DFT results

Task: estimate the r2SCAN+U result for Cr1 O4 Sn1 (P2_1/c).
Answer: modulus of rigidity 107 GPa, E 278 GPa, Poisson's ratio ν 0.29, mass per unit volume 6.04 g/cm^3, bulk modulus B 220 GPa and universal anisotropy index A^U 1.4

Q: What does r2SCAN give for P3 Rh1 Si3 (P2_1)?
A: The modulus of rigidity is 91.9 GPa, the E is 224 GPa, the Poisson's ratio ν is 0.22, the mass per unit volume is 4.00 g/cm^3, the bulk modulus B is 132 GPa and the universal anisotropy index A^U is 0.31.

Task: estimate the r2SCAN+U result for Fe2 Mg6 Ni3 O12 (C2/m).
Answer: modulus of rigidity 110 GPa and E 275 GPa

Q: What does r2SCAN give for Cd1 Mg14 O16 Zn1 (Pmmm)?
A: The modulus of rigidity is 119 GPa, the E is 288 GPa, the Poisson's ratio ν is 0.21, the mass per unit volume is 4.17 g/cm^3, the bulk modulus B is 166 GPa and the universal anisotropy index A^U is 0.16.